Computed values

## In5GaN6 [Cm]
PET-OMAD-S (machine-learned potential) results
conventional cell volume (24 atoms): 355.1 Å³
volume per atom: 14.80 Å³

## ScInAl2S6 [R3]
MACE-MPA-0 (machine-learned potential) results
conventional cell volume (hexagonal axes): 589.2 Å³
number of formula units Z: 3
volume per atom: 19.64 Å³